DFT results

antiperovskite ZnCo$_3$N, transition: Curie by r²SCAN linear response, Monte Carlo -> T$_C$ from linear-response J$_{ij}$ 499 K